First-principles data

Task: estimate the r²SCAN result for Sc3RhPt3 (space group #148).
Answer: real part ε_1 of the complex permittivity for 633 nm light -3.2 and imaginary dielectric function ε_2(633 nm) 16

Q: What does r²SCAN give for Sr3MgPd8 (space group #160)?
A: The real part ε_1 of the complex permittivity for 633 nm light is -6.1 and the imaginary dielectric function ε_2(633 nm) is 17.

Task: estimate the r²SCAN result for V4NiGeC2 (space group #187).
Answer: real part ε_1 of the complex permittivity for 633 nm light 0.00 and imaginary dielectric function ε_2(633 nm) 23

Task: estimate the r²SCAN result for BaCu2Sn (space group R-3m).
Answer: real part ε_1 of the complex permittivity for 633 nm light -0.15 and imaginary dielectric function ε_2(633 nm) 14

Q: What does r²SCAN give for YMg3Ag2 (space group #194)?
A: The real part ε_1 of the complex permittivity for 633 nm light is -9.3 and the imaginary dielectric function ε_2(633 nm) is 10.

Q: What does r²SCAN give for WRu3 (space group #187)?
A: The real part ε_1 of the complex permittivity for 633 nm light is -7.0 and the imaginary dielectric function ε_2(633 nm) is 44.

Q: What does r²SCAN give for LaTi2Co2 (space group #139)?
A: The real part ε_1 of the complex permittivity for 633 nm light is 2.4 and the imaginary dielectric function ε_2(633 nm) is 26.

Task: estimate the r2SCAN+rVV10 result for 1T-PdSe2.
Answer: real part ε_1 of the complex permittivity for 633 nm light -9.2 and imaginary dielectric function ε_2(633 nm) 31

Q: What does r²SCAN give for Ta4Ga2N (space group #55)?
A: The real part ε_1 of the complex permittivity for 633 nm light is 5.9 and the imaginary dielectric function ε_2(633 nm) is 22.

Task: estimate the r²SCAN result for SrCuAl (space group #12).
Answer: real part ε_1 of the complex permittivity for 633 nm light -8.0 and imaginary dielectric function ε_2(633 nm) 14

Task: estimate the r²SCAN result for NbV2W3Mo6 (space group Cmmm).
Answer: real part ε_1 of the complex permittivity for 633 nm light -2.3 and imaginary dielectric function ε_2(633 nm) 27

Task: estimate the r²SCAN result for LaMgZn2 (space group #194).
Answer: real part ε_1 of the complex permittivity for 633 nm light -7.3 and imaginary dielectric function ε_2(633 nm) 28

Task: estimate the r²SCAN result for Li2Mg2Rh2InGa (space group #115).
Answer: real part ε_1 of the complex permittivity for 633 nm light -7.6 and imaginary dielectric function ε_2(633 nm) 10

Q: What does r²SCAN give for Y2ScIrGa3Ge2 (space group #38)?
A: The real part ε_1 of the complex permittivity for 633 nm light is 11 and the imaginary dielectric function ε_2(633 nm) is 25.

Task: estimate the r²SCAN result for Ba2Au5Ga (space group #107).
Answer: real part ε_1 of the complex permittivity for 633 nm light -0.37 and imaginary dielectric function ε_2(633 nm) 13

Q: What does r²SCAN give for Hf2Pt9Ge (space group #123)?
A: The real part ε_1 of the complex permittivity for 633 nm light is 17 and the imaginary dielectric function ε_2(633 nm) is 34.